Calculated properties

When CaSb$_5$Y$_4$ (space group Immm) is calculated with r²SCAN+rVV10, the imaginary dielectric function ε$_2$ (interband only) at 0.5 eV is 20, the imaginary dielectric function ε$_2$ (interband only) at 0.75 eV is 14, the imaginary dielectric function ε$_2$ (interband only) at 1 eV is 13, the imaginary dielectric function ε$_2$ (interband only) at 1.25 eV is 14, the imaginary dielectric function ε$_2$ (interband only) at 1.5 eV is 11 and the imaginary dielectric function ε$_2$ (interband only) at 2 eV is 7.8.